DFT results

Cs4Ca4Br7Cl5 (Pm) by DFT (PBE) → total spin moment 0.00 μB/formula unit
Fe5Pt4Mn (P4/mmm) by DFT (PBEsol) (remark: another spin order may be lower) → magnetic moment 18.37 μB per formula unit